Calculated properties

Compound	Space group	Method	Result
PdCoSrGe₂	No. 119	r²SCAN with spin–orbit coupling	orbital moments (spins along [1 −1 0], Co) 0.076 μB
FeNi4Rh4	I4/mmm	r²SCAN with spin–orbit coupling	orbital moments (spins along c, Ni) 0.052 μB; orbital moments (spins along a, Ni) 0.052 μB
Mn₂ZnTe₄	No. 227	r²SCAN with spin–orbit coupling	orbital moments (spins along a, Mn) 0.036 μB; orbital moments (spins along a, Te) 0.019 μB
Pt₂RhV	No. 123	r²SCAN with spin–orbit coupling	orbital moments (spins along c, V) -0.029 μB
CuC₄N₂H₄Cl₂	No. 12	r²SCAN with spin–orbit coupling	orbital moments (spins along b, Cu) 0.017 μB; orbital moments (spins along [0.36 0 1], Cu) 0.027 μB
VNbTi	No. 129	r²SCAN with spin–orbit coupling	orbital moments (spins along c, V) -0.020 μB; orbital moments (spins along a, V) -0.021 μB
Fe₉Ta₂Y	No. 166	r²SCAN with spin–orbit coupling	orbital moments (spins along c, Y) -0.002 μB; orbital moments (spins along c, Ta) -0.045 μB; orbital moments (spins along a, Ta) -0.044 μB
CuCoZr₂	No. 225	r²SCAN with spin–orbit coupling	orbital moments (spins along a, Zr) -0.009 μB; orbital moments (spins along a, Co) 0.058 μB; orbital moments (spins along a, Cu) 0.006 μB